Computed values

DFT-r2SCAN gives tetragonal CrRhPt2 in I4/mmm, No. 139 a volume of the conventional unit cell of 115.3 Å³ and a number of atoms in the cell of 8.

PET-OMat-S (machine-learned potential) predicts that Zn3CoN in P4/mmm has a volume of the conventional unit cell (Z = 1) of 64.99 Å³.

DFT (LDA) predicts that trigonal In2NP in P3m1, No. 156 has a volume of the conventional unit cell of 77.92 Å³, a number of atoms in the cell of 4 and a volume per atom of 19.48 Å³.

r2SCAN+U predicts that Ca2Cu6Pt7AuO24 in P-1 has a volume of the conventional unit cell (40 atoms) of 423.2 Å³.